According to r2SCANh, β-magnesium arsenide has a conventional cell volume of 105.5 Å³, a number of formula units Z of 1 and a volume per atom of 21.11 Å³.
At the r2SCAN+rVV10 level, AgB4O6F (C2) shows a cell volume V of 533.3 Å³, a number of formula units Z of 4 and a volume per atom of 11.11 Å³.